Calculated properties

Sn3Mg (#123) by HSE06 → average volume per atom 25.6 A^3/atom
C11H13N5O6 (#2) by r2SCAN+rVV10 → hull distance 411 meV per atom, energy of cohesion 4.66 eV atom⁻¹, calculated density 1.57 g/cm³
monoclinic HfO2 (P21/c), Ca on Hf's site next to Ta on Hf's site by HSE06 (remark: the host may rearrange around Ca_Hf–Ta_Hf(+1); the host may rearrange around Ca_Hf(0)) → complex binding energy for Fermi level at the host's own trapped hole's level (energy cost of separating the pair) 0.12 eV
AuAgK2Rb2P2 (#5), 1:1 superlattice by HSE06 → average distance from Ag to its 2 nearest neighbors 2.451 angstrom, average distance from Au to its 2 nearest neighbors 2.406 angstrom